Computed values

TiTa2Mo5 (space group I4/mmm) by r2SCAN => elastic constant C11 387 GPa, elastic constant C12 160 GPa, elastic constant C13 160 GPa, elastic constant C33 385 GPa, elastic constant C44 55.8 GPa, elastic constant C66 57.7 GPa
Y2Ni3AlGe4 (space group P-4m2, no. 115) by r2SCAN => elastic constant C11 195 GPa, elastic constant C12 58.3 GPa, elastic constant C13 105 GPa, elastic constant C33 177 GPa, elastic constant C44 58.9 GPa, elastic constant C66 54.8 GPa
HfRh2Cu (space group P4/mmm) by r2SCAN => elastic constant C11 295 GPa, elastic constant C12 146 GPa, elastic constant C13 178 GPa, elastic constant C33 291 GPa, elastic constant C44 113 GPa, elastic constant C66 115 GPa
K3Na8Fe(NO3)2(SO4)6·6H2O (space group R-3, no. 148) by r2SCAN+U+rVV10 => elastic constant C15 0.5 GPa
CuNiTe3 (space group Cmc21) by r2SCAN => elastic constant C11 117 GPa, elastic constant C12 36.2 GPa, elastic constant C13 43.9 GPa, elastic constant C22 110 GPa, elastic constant C23 43.3 GPa, elastic constant C33 99.2 GPa
TiNi2In5 (space group I4/mmm, no. 139) by r2SCAN => elastic constant C11 156 GPa, elastic constant C12 64.1 GPa, elastic constant C13 68.2 GPa, elastic constant C33 141 GPa, elastic constant C44 46.7 GPa, elastic constant C66 45.9 GPa
Sb3O4F (space group P2_1/c, no. 14) by r2SCAN => elastic constant C46 -3.4 GPa
C17H13FO2 (space group P-1, no. 2) by r2SCAN+rVV10 => elastic constant C44 10.1 GPa, elastic constant C55 6.2 GPa, elastic constant C66 6.6 GPa, elastic constant C14 2.9 GPa, elastic constant C15 -0.4 GPa, elastic constant C16 2.6 GPa
Sc6Pt5Al (space group P2/m, no. 10) by r2SCAN => elastic constant C46 -0.1 GPa
Ca2MgS3 (space group Immm, no. 71) by r2SCAN => elastic constant C44 39.0 GPa, elastic constant C55 48.5 GPa, elastic constant C66 39.7 GPa
Mg2Pt9Ag (space group P4/mmm, no. 123) by r2SCAN => elastic constant C11 278 GPa, elastic constant C12 176 GPa, elastic constant C13 176 GPa, elastic constant C33 280 GPa, elastic constant C44 90.0 GPa, elastic constant C66 97.5 GPa
C12H10Cl2HgN4 (space group P-1) by r2SCAN+rVV10 => elastic constant C24 -0.7 GPa, elastic constant C25 3.4 GPa, elastic constant C26 -4.3 GPa, elastic constant C34 -0.3 GPa, elastic constant C35 -4.5 GPa, elastic constant C36 -1.7 GPa